Simulation summary

| compound | symmetry | method | result |
|---|---|---|---|
| orthorhombic Ba2SrO3 | Cmcm, #63 | DFT-PBEsol | volume of the conventional unit cell 450.0 Å³; number of atoms in the cell 24 |
| YNi4Ag | F-43m | DFT-r2SCAN | unit-cell volume 332.4 Å³; number of formula units Z 4 |
| Ti3Hg4C2 | R-3m | DFT-r2SCAN | unit-cell volume (hexagonal axes, Z = 3) 439.3 Å³ |
| tetragonal CaZr2Pd2 | I4/mmm, #139 | DFT-PBEsol | unit cell volume 225.7 Å³; number of atoms in the cell 10 |